Simulation summary

Formula & Symmetry & Functional & Theoretical band-gap energy [eV] \\
\hline
MgGaSiAs$_{3}$ & #17 & HSE06 & 1.8 \\
In$_{2}$GaBAs$_{4}$ & #121 & TM & 0.1 \\